DFT results

Q: What does PET-OMat-S (machine-learned potential) give for Rh2Cu5NiPd4 (I4mm)?
A: The G_H is 54.27 GPa, the E_Hill is 146.5 GPa, the maximum zone-centre vibrational frequency of the computational cell is 240.3 1/cm, the alloy formation enthalpy from the P4/mmm parent compounds RhNi3Pd2 and RhCu3Pd2 is -9.072 meV/atom, the VRH Poisson's ratio is 0.350 and the polycrystalline longitudinal elastic wave velocity v_l is 4.748 km s⁻¹.

Q: What does SOGGA give for SrCa3Au2Sb2 (P-4m2)?
A: The G_H is 28.77 GPa, the E_Hill is 72.28 GPa, the maximum zone-centre vibrational frequency of the computational cell is 212.2 1/cm, the alloy formation enthalpy from the Fm-3m parent compounds Sr2AuSb and Ca2AuSb is 7.753 meV/atom, the VRH Poisson's ratio is 0.256 and the polycrystalline longitudinal elastic wave velocity v_l is 3.610 km s⁻¹.